DFT results

DFT-r2SCAN run on Ce1 O7 Pa2 (R-3m, rhombohedral) finished: number of electrons in occupied 5f states per Pa atom = 1.4, centre of gravity of the occupied Pa 5f states with respect to the top of the valence band = -1.65 eV, number of electrons in occupied 2p states per O atom = 4.6, centre of gravity of the occupied O 2p states with respect to the top of the valence band = -2.07 eV